At the DFT-PBEsol level, Ti₃MoIr₂ (P3̄m1) shows a unit cell volume of 175.7 Å³ and a number of formula units Z of 2.